crystal; symmetry; case; functional; smallest direct quasiparticle gap from G0W0 on top of r2SCAN [eV]; smallest vertical gap minus band gap by single-shot GW on r2SCAN orbitals [eV]
La2LuGa4AlO12; I41/acd; start: r²SCAN; G0W0 from r2SCAN; 5.90; 0.04